According to DFT-PBEsol, CuAgO3 (C2, monoclinic) has a conventional cell volume of 222.0 Å³, a number of atoms in the cell of 20 and a volume per atom of 11.10 Å³.

According to DFT-PBE, Ni (Fm-3m, cubic) has a conventional cell volume (4 atoms) of 44.14 Å³.